Computed values

r²SCAN+rVV10 predicts that Ca2ScHfBi4 (P2/m) has an energy above hull of 10 meV/atom, a cohesive energy of 3.95 eV/atom, a states at Fermi level of 0.25 per eV per atom, an unenhanced Sommerfeld coefficient of 4.72 mJ/(mol K²), a density of 7.98 g/cm³ and a formation energy with spin-orbit coupling of -0.764 eV/atom. r²SCAN+rVV10 predicts that BaPtBi (P6₃/mmc) has an energy above hull of 22 meV/atom, a cohesive energy of 4.48 eV/atom, a states at Fermi level of 0.83 per eV per atom, an unenhanced Sommerfeld coefficient of 5.88 mJ/(mol K²), a density of 9.71 g/cm³ and a formation energy with spin-orbit coupling of -0.799 eV/atom. DFT (r2SCAN) predicts that NbNi₂Ru (P4/mmm) has an energy above hull of 0.0 meV/atom, a cohesive energy of 5.77 eV/atom, a states at Fermi level of 0.65 per eV per atom, an unenhanced Sommerfeld coefficient of 6.08 mJ/(mol K²) and a density of 10.02 g/cm³. DFT (r2SCAN) gives Ca₂MgPd₄Sb₃ (P-4m2) an energy above hull of 46 meV/atom, a cohesive energy of 3.80 eV/atom, a states at Fermi level of 0.42 per eV per atom, an unenhanced Sommerfeld coefficient of 9.9 mJ/(mol K²), a density of 6.82 g/cm³ and a formation energy with spin-orbit coupling of -0.808 eV/atom. DFT (r2SCAN) gives CrMn₂Fe (Fm-3m) an energy above hull of 48 meV/atom, a cohesive energy of 3.60 eV/atom, a states at Fermi level of 0.53 per eV per atom, an unenhanced Sommerfeld coefficient of 5.04 mJ/(mol K²) and a density of 7.20 g/cm³. DFT (r2SCAN) predicts that ScInAl₂ (P4/mmm) has an energy above hull of 55 meV/atom, a cohesive energy of 3.80 eV/atom, a states at Fermi level of 0.33 per eV per atom, an unenhanced Sommerfeld coefficient of 3.08 mJ/(mol K²) and a density of 4.72 g/cm³. DFT (r2SCAN) gives La₂CuAu₃ (Fmmm) an energy above hull of 0.0 meV/atom, a cohesive energy of 4.42 eV/atom, a states at Fermi level of 0.66 per eV per atom, an unenhanced Sommerfeld coefficient of 9.30 mJ/(mol K²), a density of 10.99 g/cm³ and a formation energy with spin-orbit coupling of -0.773 eV/atom. r²SCAN+rVV10 gives La₄Sb₃Se (P2/c) an energy above hull of 2 meV/atom, a cohesive energy of 5.22 eV/atom, a states at Fermi level of 0.31 per eV per atom, an unenhanced Sommerfeld coefficient of 5.84 mJ/(mol K²), a density of 6.26 g/cm³ and a formation energy with spin-orbit coupling of -1.722 eV/atom. DFT (r2SCAN) gives Hf₃Ti₃NiSb₂ (P-62m) an energy above hull of 0.0 meV/atom, a cohesive energy of 5.29 eV/atom, a states at Fermi level of 0.67 per eV per atom, an unenhanced Sommerfeld coefficient of 14.13 mJ/(mol K²), a density of 9.53 g/cm³ and a formation energy with spin-orbit coupling of -0.528 eV/atom. DFT (r2SCAN) gives Sr3Ir2Ge4 (C2/m) an energy above hull of 76 meV/atom, a cohesive energy of 4.55 eV/atom, a states at Fermi level of 0.42 per eV per atom, an unenhanced Sommerfeld coefficient of 8.91 mJ/(mol K²), a density of 7.08 g/cm³ and a formation energy with spin-orbit coupling of -0.638 eV/atom. DFT (r2SCAN) gives UFeAs (C2/m) an energy above hull of 201 meV/atom, a cohesive energy of 4.93 eV/atom, a states at Fermi level of 0.07 per eV per atom, an unenhanced Sommerfeld coefficient of 0.51 mJ/(mol K²), a density of 11.13 g/cm³ and a formation energy with spin-orbit coupling of -0.585 eV/atom. r²SCAN+U+rVV10 gives FeIBr5 (C2/c) an energy above hull of 109 meV/atom, a states at Fermi level of 0.23 per eV per atom, an unenhanced Sommerfeld coefficient of 3.85 mJ/(mol K²), a density of 4.06 g/cm³ and a formation energy with spin-orbit coupling of -0.292 eV/atom. DFT (r2SCAN) predicts that BaSr₂Pt₇B₂ (R-3m) has an energy above hull of 46 meV/atom, a cohesive energy of 5.61 eV/atom, a states at Fermi level of 0.21 per eV per atom, an unenhanced Sommerfeld coefficient of 6.0 mJ/(mol K²), a density of 13.2 g/cm³ and a formation energy with spin-orbit coupling of -0.757 eV/atom. DFT (r2SCAN) predicts that Zr₄SnN₂S (P-6m2) has an energy above hull of 85 meV/atom, a cohesive energy of 6.34 eV/atom, a states at Fermi level of 0.50 per eV per atom, an unenhanced Sommerfeld coefficient of 9.52 mJ/(mol K²), a density of 6.97 g/cm³ and a formation energy with spin-orbit coupling of -1.518 eV/atom. DFT (r2SCAN) predicts that Sc₃MgO (Cm) has an energy above hull of 86 meV/atom, a cohesive energy of 4.56 eV/atom, a states at Fermi level of 0.76 per eV per atom, an unenhanced Sommerfeld coefficient of 9.00 mJ/(mol K²) and a density of 2.89 g/cm³. r²SCAN+rVV10 predicts that YBi₄S₇ (Cm) has an energy above hull of 75 meV/atom, a cohesive energy of 3.78 eV/atom, a states at Fermi level of 0.23 per eV per atom, an unenhanced Sommerfeld coefficient of 6.5 mJ/(mol K²), a density of 6.21 g/cm³ and a formation energy with spin-orbit coupling of -0.708 eV/atom.